DFT results

cubic BP(111)B/trigonal SnS2(0001) interface
functional: r2SCAN+rVV10 with HSE06 band edges
valence band offset E_v(BP) − E_v(SnS2): 1.21 eV
conduction band offset E_c(BP) − E_c(SnS2): 0.88 eV

Ba3CeMgS6 (R-3c)
functional: r2SCAN+rVV10
V_zz(Ba): 5.09 ×10²¹ V/m²
η_Q(Ba): 0.24
absolute value of the nuclear quadrupole coupling constant of barium: 29.1 MHz
highest nuclear quadrupole resonance frequency of barium: 14.7 MHz
V_zz(Ce): -19.6 ×10²¹ V/m²
η_Q(Ce): 0.00